Calculated properties

HfS2 in R-3m by DFT (r2SCAN) -> mean electronic permittivity 7.20, mean static permittivity 24.0, mean polar phonon 36 meV, mean phonon 27 meV; vs measured: HfS2 (CdI2 type, P-3m1): electronic permittivity = 6.2 (in the basal plane, 298 K, infrared reflectance), static permittivity = 23.1 (in the basal plane, 298 K, infrared reflectance)